Computed values

Q: What does r2SCAN meta-GGA give for RhPt3B2 (C2/m)?
A: The D(E_F) with spin-orbit interaction is 0.33 per eV per atom and the spin-orbit-corrected cohesive energy E_coh is 5.79 eV per atom.